DFT-r2SCAN predicts that the (110) surface of Ti4CN3 [Pm-3m] (ending in half a plane of Ti2N2 over Ti2CN) has a work function of 2.85 eV.
r²SCAN+rVV10 gives amorphous Si53Ba36Al11 oxide (remark: a learned potential made the glass) a density of 3.824 g/cm³, a Young's modulus of 63.016 GPa, a mean coordination of the cations of 5.270, a mean bond length of 2.249 Å and a formation energy of -3.183 eV/atom.
full matrix elements in PBEsol, on HSE06's bands predicts that GaGeAsS [P-6m2] (carriers: holes) has a hole mobility from full matrix elements of 290 cm²/(V s).
r²SCAN+U gives Sr₂BiNiO₆ [P2₁/c] a site moments (Ni) of 1.12 μB.
DFT-r2SCAN gives TiPt6Sb [P4/mmm] a mean interband ε2 from 800 to 2500 nm of 32.
r²SCAN+U gives Bi2FeF8 [C2/m] a log moment slope with log volume of 0.00 and a hydrostatic bulk modulus of 61.5 GPa.
DFT-r2SCAN gives Ta₅Ru₆In [P2/m] a formation energy of -0.37 eV/atom.
r²SCAN+D3(BJ)-ATM predicts that P substituting for S in CsAuS [Cmcm] (1 in 8) (remark: doubtful) has a calculated widest gap near the Fermi level of 1.245 eV.
r²SCAN + spin-orbit coupling gives free holes in HfTiO₄ (hafnium titanate) [P-1] a Seebeck coefficient at 300 K (doping 1e+18 per cm³) of 672 μV/K, a Seebeck coefficient at 300 K (doping 1e+19 per cm³) of 475 μV/K, a Seebeck coefficient at 300 K (doping 1e+20 per cm³) of 284 μV/K and a Seebeck coefficient at 300 K (doping 1e+21 per cm³) of 131 μV/K.
DFT-r2SCAN predicts that YPdPt₂ [P4/mmm] has a field gradient Vzz (Y) of -1.98 ×10²¹ V/m², a field gradient's asymmetry (Y) of 0.00, a field gradient Vzz (Pd) of -7.86 ×10²¹ V/m², a field gradient's asymmetry (Pd) of 0.00, a quadrupole coupling size (Pd) of 125 MHz and a highest NQR line (Pd) of 37.6 MHz.
r²SCAN+rVV10 predicts that C7H14ClN10NdO6 [P-1] has a field gradient Vzz (Cl) of -3.46 ×10²¹ V/m², a field gradient's asymmetry (Cl) of 0.94, a quadrupole coupling size (Cl) of 6.84 MHz and a highest NQR line (Cl) of 3.89 MHz.
r²SCAN+U predicts that the (001) surface plane of Ba₃V₂O₇ [I4/mmm] (BaO termination above VO₂) (remark: The ionisation energy lies outside the usual range, so it may be wrong) has a tensile surface stress averaged over directions of 0.8 N/m.